{"formula": "alpha-VO(SO4)", "xc": "r²SCAN+U+rVV10", "gap slope with pressure [meV/GPa]": -23.0, "calculated gap slope with log volume [eV]": 1.22, "calculated least direct gap slope with log volume [eV]": 2.59, "log moment slope with log volume": 0.12, "hydrostatic bulk modulus [GPa]": 53.0}
{"formula": "borcarite Ca4Mg[B4O6(OH)6](CO3)2", "xc": "r²SCAN+rVV10", "gap slope with pressure [meV/GPa]": 164, "calculated gap slope with log volume [eV]": -10.7, "calculated least direct gap slope with log volume [eV]": -9.76, "hydrostatic bulk modulus [GPa]": 64.9}
{"formula": "BeGeN2", "sg": "I-42d, #122", "xc": "r²SCAN", "gap slope with pressure [meV/GPa]": -1.2, "calculated gap slope with log volume [eV]": 0.25, "calculated least direct gap slope with log volume [eV]": 0.18, "hydrostatic bulk modulus [GPa]": 209}
{"formula": "ZnAl2S4", "sg": "Fd-3m, #227", "xc": "r²SCAN", "gap slope with pressure [meV/GPa]": 0.1, "calculated gap slope with log volume [eV]": -0.01, "calculated least direct gap slope with log volume [eV]": 0.08, "hydrostatic bulk modulus [GPa]": 94.8}
{"formula": "BaTa2O6", "sg": "C2/m, #12", "xc": "r²SCAN", "gap slope with pressure [meV/GPa]": -7.7, "calculated gap slope with log volume [eV]": 0.68, "calculated least direct gap slope with log volume [eV]": -0.13, "hydrostatic bulk modulus [GPa]": 88.3}
{"formula": "MnV4O12", "sg": "C2, #5", "xc": "r²SCAN+U", "gap slope with pressure [meV/GPa]": 22.6, "calculated gap slope with log volume [eV]": -1.25, "calculated least direct gap slope with log volume [eV]": -1.61, "log moment slope with log volume": 0.20, "hydrostatic bulk modulus [GPa]": 55.2}
{"formula": "ZrCl2", "sg": "P-1, #2", "xc": "r²SCAN+rVV10", "gap slope with pressure [meV/GPa]": -44.0, "calculated gap slope with log volume [eV]": 1.43, "calculated least direct gap slope with log volume [eV]": 1.46, "log moment slope with log volume": 1.36, "hydrostatic bulk modulus [GPa]": 32.6}
{"formula": "NaAc(CO3)2", "sg": "Pmc21", "xc": "r²SCAN", "gap slope with pressure [meV/GPa]": 58.5, "calculated gap slope with log volume [eV]": -4.06, "calculated least direct gap slope with log volume [eV]": -4.37, "hydrostatic bulk modulus [GPa]": 69.5}
{"formula": "CaIrO3-type Al2O3", "sg": "Cmcm, #63", "xc": "r²SCAN", "gap slope with pressure [meV/GPa]": 47.2, "calculated gap slope with log volume [eV]": -9.73, "calculated least direct gap slope with log volume [eV]": -9.73, "hydrostatic bulk modulus [GPa]": 206, "measured": "Al2O3 (phase not stated): bulk modulus 257 GPa (ceramic)"}
{"formula": "Ba5ZrN4F2", "sg": "Amm2, #38", "xc": "r²SCAN", "gap slope with pressure [meV/GPa]": 34.4, "calculated gap slope with log volume [eV]": -2.00, "calculated least direct gap slope with log volume [eV]": -1.95, "hydrostatic bulk modulus [GPa]": 58.2}
{"formula": "C10H22MgO2", "sg": "C2/c, #15", "xc": "r²SCAN+rVV10", "gap slope with pressure [meV/GPa]": 70.8, "calculated gap slope with log volume [eV]": -0.86, "calculated least direct gap slope with log volume [eV]": -0.87, "hydrostatic bulk modulus [GPa]": 12.2}
{"formula": "MgTi2O2(PO4)2", "sg": "P21/c", "xc": "r²SCAN", "gap slope with pressure [meV/GPa]": 7.6, "calculated gap slope with log volume [eV]": -0.82, "hydrostatic bulk modulus [GPa]": 107}
{"formula": "Sr2CrTaO6", "sg": "I4/m, #87", "xc": "r²SCAN+U", "gap slope with pressure [meV/GPa]": -16.9, "calculated gap slope with log volume [eV]": 3.05, "calculated least direct gap slope with log volume [eV]": 2.58, "log moment slope with log volume": 0.19, "hydrostatic bulk modulus [GPa]": 181}
{"formula": "Mn3Fe4V6O24", "sg": "P-1", "xc": "r²SCAN+U", "gap slope with pressure [meV/GPa]": -16.0, "calculated gap slope with log volume [eV]": 1.56, "calculated least direct gap slope with log volume [eV]": 1.56, "log moment slope with log volume": 0.09, "hydrostatic bulk modulus [GPa]": 97.5}
{"formula": "CHKN4O", "sg": "P2_1/c, #14", "xc": "r²SCAN+rVV10", "gap slope with pressure [meV/GPa]": -27.8, "calculated gap slope with log volume [eV]": 0.35, "calculated least direct gap slope with log volume [eV]": 0.35, "hydrostatic bulk modulus [GPa]": 12.6}
{"formula": "SrFeP2O7", "sg": "P2_1/c, #14", "xc": "r²SCAN+U", "gap slope with pressure [meV/GPa]": -6.8, "calculated gap slope with log volume [eV]": 0.46, "calculated least direct gap slope with log volume [eV]": 0.22, "log moment slope with log volume": 0.00, "hydrostatic bulk modulus [GPa]": 68.2}
{"formula": "ScTiTaO6", "sg": "P4_2nm, #102", "xc": "r²SCAN", "gap slope with pressure [meV/GPa]": 15.4, "calculated gap slope with log volume [eV]": -3.38, "calculated least direct gap slope with log volume [eV]": -4.08, "hydrostatic bulk modulus [GPa]": 219}
{"formula": "paranatrolite (Na2Al2Si3O10·3H2O)", "xc": "r²SCAN", "gap slope with pressure [meV/GPa]": 94.2, "calculated gap slope with log volume [eV]": -4.51, "calculated least direct gap slope with log volume [eV]": -4.38, "hydrostatic bulk modulus [GPa]": 47.9}
{"formula": "Zn2(SO3)(SO4)", "sg": "P-1, #2", "xc": "r²SCAN", "gap slope with pressure [meV/GPa]": 62.4, "calculated gap slope with log volume [eV]": -3.86, "calculated least direct gap slope with log volume [eV]": -4.01, "hydrostatic bulk modulus [GPa]": 61.9}
{"formula": "AgCoF4", "sg": "Cmmm, #65", "xc": "r²SCAN+U", "gap slope with pressure [meV/GPa]": -77.7, "calculated gap slope with log volume [eV]": 5.36, "calculated least direct gap slope with log volume [eV]": 5.30, "log moment slope with log volume": 0.08, "hydrostatic bulk modulus [GPa]": 69.0}
{"formula": "NbS3-I", "sg": "P-1", "xc": "r²SCAN+rVV10", "gap slope with pressure [meV/GPa]": -59.8, "calculated gap slope with log volume [eV]": 2.36, "calculated least direct gap slope with log volume [eV]": 1.87, "hydrostatic bulk modulus [GPa]": 39.4}
{"formula": "Fe3B7O13I", "sg": "R3c", "xc": "r²SCAN+U", "gap slope with pressure [meV/GPa]": -6.9, "calculated gap slope with log volume [eV]": 1.04, "calculated least direct gap slope with log volume [eV]": 1.00, "log moment slope with log volume": 0.04, "hydrostatic bulk modulus [GPa]": 150}
{"formula": "AgBiTeSe", "sg": "P6_3mc, #186", "xc": "r²SCAN+rVV10", "gap slope with pressure [meV/GPa]": 25.4, "calculated gap slope with log volume [eV]": -1.38, "calculated least direct gap slope with log volume [eV]": -1.38, "hydrostatic bulk modulus [GPa]": 54.2}
{"formula": "SrCa2BiN", "sg": "P4/mmm, #123", "xc": "r²SCAN+rVV10", "gap slope with pressure [meV/GPa]": -9.8, "calculated gap slope with log volume [eV]": 0.55, "calculated least direct gap slope with log volume [eV]": 0.55, "hydrostatic bulk modulus [GPa]": 56.5}
{"formula": "C14H11ClF3N", "sg": "P-1, #2", "xc": "r²SCAN+rVV10", "gap slope with pressure [meV/GPa]": -34.7, "calculated gap slope with log volume [eV]": 0.39, "calculated least direct gap slope with log volume [eV]": 0.03, "hydrostatic bulk modulus [GPa]": 11.1}
{"formula": "TlCoCl3", "sg": "P6_3/mmc, #194", "xc": "r²SCAN+U", "gap slope with pressure [meV/GPa]": -58.6, "calculated gap slope with log volume [eV]": 1.43, "calculated least direct gap slope with log volume [eV]": 1.43, "log moment slope with log volume": 0.06, "hydrostatic bulk modulus [GPa]": 24.3}
{"formula": "SrSnO3", "sg": "C2/c, #15", "xc": "r²SCAN", "gap slope with pressure [meV/GPa]": 46.7, "calculated gap slope with log volume [eV]": -5.18, "calculated least direct gap slope with log volume [eV]": -5.39, "hydrostatic bulk modulus [GPa]": 111}
{"formula": "La3FeSiS7", "sg": "P63", "xc": "r²SCAN", "gap slope with pressure [meV/GPa]": -6.9, "calculated gap slope with log volume [eV]": 0.45, "calculated least direct gap slope with log volume [eV]": 0.44, "log moment slope with log volume": 0.24, "hydrostatic bulk modulus [GPa]": 65.6}
{"formula": "Y2SnTe4", "sg": "C2/m", "xc": "r²SCAN+rVV10", "gap slope with pressure [meV/GPa]": -68.6, "calculated gap slope with log volume [eV]": 2.41, "calculated least direct gap slope with log volume [eV]": 2.82, "hydrostatic bulk modulus [GPa]": 35.1}
{"formula": "Cu2HfS3", "sg": "P2_1/m, #11", "xc": "r²SCAN", "gap slope with pressure [meV/GPa]": -42.7, "calculated gap slope with log volume [eV]": 2.47, "calculated least direct gap slope with log volume [eV]": 1.01, "hydrostatic bulk modulus [GPa]": 58.0}
{"formula": "Ge3F8", "sg": "P2_1/c, #14", "xc": "r²SCAN+rVV10", "gap slope with pressure [meV/GPa]": 2.3, "calculated gap slope with log volume [eV]": -0.07, "calculated least direct gap slope with log volume [eV]": -0.03, "hydrostatic bulk modulus [GPa]": 30.1}
{"formula": "BeZnSi2P4", "sg": "I-4, #82", "xc": "r²SCAN", "gap slope with pressure [meV/GPa]": -21.9, "calculated gap slope with log volume [eV]": 2.12, "calculated least direct gap slope with log volume [eV]": 2.21, "hydrostatic bulk modulus [GPa]": 96.6}